the zinc indium sulfide Zn5In2S8 [#119] was studied in TM, where its mean electron effective mass equals 0.18 m_e.